Ca₂PdGa₃Al₄ [No. 115] by DFT-HSE06 → cell volume (Z = 1) 196.8 Å³, volume per atom 19.68 Å³
Mg3TiRh4 [R-3m] by PET-MAD-S 1.6 (machine-learned potential) → cell volume (hexagonal axes) 348.6 Å³, number of formula units Z 3, volume per atom 14.53 Å³
CoNiS₃ [No. 148] by DFT-r2SCAN → cell volume (hexagonal axes) 430.3 Å³, number of formula units Z 6
diniobium pentoxide [No. 10] by DFT-PBEsol → cell volume (Z = 1) 96.18 Å³, volume per atom 13.74 Å³
tetragonal tungstia [No. 130] by MACE-MPA-0 (machine-learned potential) → cell volume (16 atoms) 229.7 Å³
Ag₂Al₂SeS₃ [No. 5] by r2SCANh → cell volume 351.8 Å³, number of formula units Z 2
NaCrBr₃ [No. 2] by r2SCAN+rVV10 → cell volume 268.1 Å³, number of formula units Z 2, volume per atom 26.81 Å³
RbBa₂AsO [No. 62] by r2SCAN+rVV10 → cell volume (20 atoms) 597.4 Å³, volume per atom 29.87 Å³